Simulation summary

a (100)-oriented VTe4 surface (P4/mcc) (12.7 Å film) was studied in r²SCAN, where its theoretical band gap equals 0.0 eV.
MoSeS/MoTeSe bilayer was studied in HSE06 with r2SCAN's spin-orbit shift, where its theoretical lower sheet's gap equals 1.592 eV and its theoretical upper sheet's gap equals 1.938 eV.
La4PtSn (P21/m) was studied in r²SCAN, where its states at the Fermi level equals 0.91 per eV per atom.
Sn2Ca3 (P4/mbm) was studied in r²SCAN, where its magnetic moment equals 0.1 μB/atom.
Within SG4, Al3InP2Sb2 (C2) is found to have a formation energy of -0.2 eV/atom.
WPb2Li2O6 (P-3) was studied in r2SCAN+rVV10, where its energy above hull equals 91 meV/atom, its cohesive energy equals 5.12 eV/atom, its density equals 7.23 g/cm³ and its formation energy with spin-orbit coupling equals -1.894 eV/atom.
GaFeCa2O5 (Pnma) was studied in r2SCAN+U, where its magnetic moment equals 0.0 μB/atom.
Holes in CaMgSi2O6 (C2/c) was studied in HSE06 with spin–orbit coupling (remark: The holes are so heavy that they may hop rather than move in bands, which the calculation assumes), where its Seebeck coefficient at 900 K (doping 1e+18 per cm³) equals 875 μV/K, its Seebeck coefficient at 900 K (doping 1e+19 per cm³) equals 676 μV/K, its Seebeck coefficient at 900 K (doping 1e+20 per cm³) equals 478 μV/K and its Seebeck coefficient at 900 K (doping 1e+21 per cm³) equals 281 μV/K.
Within r2SCAN with HSE06 band edges, P on Si's site in BaGeSi3O9 (P-6c2) (in the growth that favours it most) is found to have a formation energy with Fermi level at valence band top (charge +1) of -2.37 eV and a formation energy with Fermi level at valence band top (charge -1) of 7.66 eV.
As measured, unstrained Fe0.5Ni0.5 (alloy, Fm-3m) has a saturation moment per atom of 1.56 μB (single crystal, 300 K, disordered, volume magnetization). L10 NiFe (+1.2% uniaxial strain along [001]) was studied in r²SCAN, where its magnetic moment equals 1.7 μB/atom.
ZnInGaSe2S2 (P1) was studied in r2SCAN shifted to the HSE06 gap, where its theoretical onset above band gap equals 0.08 eV, its onset of direct absorption at 10 per μm equals 3.48 eV, its direct absorption at 589 nm equals 0.00 per μm and its efficiency of an ideal solar cell 0.5 μm thick by direct absorption equals 10.2 %.
Within r²SCAN, Sn2Ag4Ba3 (C2/m) is found to have an electrons per atom (filled shells, Sn 5p) of 3.8 and a band centre from the Fermi level (filled shells, Sn 5p) of -1.35 eV.